Calculations on GaAl$_{4}$Sb$_{5}$ in I$\bar{4}$m2 with DFT (PBEsol) (remark: without LO-TO splitting) yield a highest-frequency Γ mode without LO–TO splitting of 334 cm^-1.
With MACE-MPA-0+D3(BJ) (machine-learned potential), we obtain for Ba3NiO4 in R-3c (-1.2% uniaxial strain along [11-20]) (remark: without LO-TO splitting) a highest-frequency Γ mode without LO–TO splitting of 482 cm^-1.
With SevenNet-0 (machine-learned potential), we obtain for MgZr$_{3}$Pt$_{2}$PdIn$_{2}$ in Amm2 (remark: without LO-TO splitting) a highest-frequency Γ mode without LO–TO splitting of 266 cm^-1.
With HSE06 hybrid DFT, we obtain for LaLuSbTe in R3m (remark: without LO-TO splitting) a highest-frequency Γ mode without LO–TO splitting of 155 cm^-1.